Calculations on La₂CuSbSe₄S (space group Pnma) with derived from perturbation theory for the dielectric response (r²SCAN) yield a mean Born charge of Sb of 5.62 e and a largest principal refractive index of 3.78.